Simulation summary

According to r2SCAN+U, monoclinic manganese chromium fluoride MnCrF5 (C2/c) has a unit-cell volume (28 atoms) of 357.8 Å³ and a volume per atom of 12.78 Å³.
According to DFT (PBEsol), rhombohedral RbPbBr3 (rubidium lead bromide) (R-3c) has a unit-cell volume (hexagonal axes) of 1145 Å³ and a number of formula units Z of 6.
At the rev-vdW-DF2 level, orthorhombic CClN (Imm2) shows a volume of the unit cell (6 atoms) of 127.4 Å³.
According to r2SCAN meta-GGA, trigonal rubidium sodium molybdenum oxide Rb3NaMo2O8 (P-3m1) has a cell volume of 256.5 Å³ and a number of formula units Z of 1.
At the Tersoff (force field) level, 2H-gallium arsenide shows a cell volume (Z = 2) of 90.29 Å³ and a volume per atom of 22.57 Å³.
According to SCAN, cubic Bi4Si3O12 (bismuth orthosilicate) (I-43d) has a unit cell volume (Z = 4) of 1087 Å³.
At the r2SCAN+U level, inverse trirutile V2WO6 shows a cell volume (18 atoms) of 191.9 Å³.
At the PET-OMat-S (machine-learned potential) level, chalcopyrite magnesium germanium phosphide shows a unit cell volume (16 atoms) of 361.2 Å³.
According to DFT (PBE), KRbAu2 (Fm-3m) has a unit cell volume of 556.4 Å³ and a number of formula units Z of 4.
At the PET-OMat-S (machine-learned potential) level, hexagonal Sc2PdO3S (P-6m2) (remark: doubtful: it relaxed to a cell whose proportions differ from the given one's by over 8%) shows a unit cell volume of 112.7 Å³, a number of atoms in the cell of 7 and a volume per atom of 16.10 Å³.
According to r2SCAN meta-GGA, cubic intermetallic CaCu2Sn (Fm-3m) has a volume of the conventional unit cell of 289.0 Å³, a number of formula units Z of 4 and a volume per atom of 18.06 Å³.
At the MACE-MPA-0 (machine-learned potential) level, tetragonal titanium niobium oxide TiNbO4 (I-4m2) shows a conventional cell volume of 150.1 Å³ and a number of atoms in the cell of 12.
At the DFT (PBE) level, orthorhombic InAlAsSb (Pmm2) shows a cell volume V of 117.9 Å³, a number of formula units Z of 1 and a volume per atom of 29.46 Å³.
According to DFT (PBEsol), Sr3CaCu2 (P4/mmm) has a volume of the conventional unit cell of 189.8 Å³ and a number of atoms in the cell of 6.
According to DFT (PBEsol), tetragonal magnesium aluminum selenide MgAl2Se4 (I-42m) has a volume of the conventional unit cell (14 atoms) of 346.3 Å³.
At the r2SCAN+rVV10 level, hexagonal rubidium barium nitride RbBa3N (P6_3/mmc) shows a cell volume V of 535.2 Å³ and a number of formula units Z of 2.
At the r2SCAN meta-GGA level, hexagonal yttrium iron nitride Y2Fe17N3 (P6_3/mmc) shows a unit-cell volume of 547.4 Å³ and a number of formula units Z of 2.
At the PET-OMat-S (machine-learned potential) level, Cs2NiIClBr2 (Pm) shows a conventional cell volume (Z = 1) of 306.8 Å³.
At the PET-OMat-S (machine-learned potential) level, Sc8In (I4/mmm) shows a volume of the unit cell (Z = 2) of 434.9 Å³.
According to AM05, monoclinic Zn2MoO4(TeO3) (P2_1) has a volume of the unit cell of 318.1 Å³, a number of formula units Z of 2 and a volume per atom of 14.46 Å³.
At the r2SCAN+rVV10 level, monoclinic Na2Si3O7 (sodium trisilicate) (P2_1/c) shows a volume of the conventional unit cell (48 atoms) of 636.5 Å³.
At the r2SCAN+D4 level, orthorhombic AgH2OCl (Pmma) shows a volume of the unit cell (Z = 2) of 135.6 Å³.
According to r2SCAN meta-GGA, hexagonal magnesium cadmium zinc sulfide MgCdZnS3 (P6_3mc) has a unit cell volume of 270.1 Å³ and a number of atoms in the cell of 12.
According to DFT (PBE), hexagonal ordered TaSe0.5S0.5 (P-6m2) has a unit cell volume of 66.08 Å³ and a number of atoms in the cell of 4.